Calculated properties

orthorhombic KTiF4 (space group No. 63) by r2SCAN+rVV10 => unit cell volume (24 atoms) 369.4 Å³
BaRh2Si2 (space group I4/mmm) by DFT-r2SCAN => unit cell volume 206.2 Å³, number of atoms in the cell 10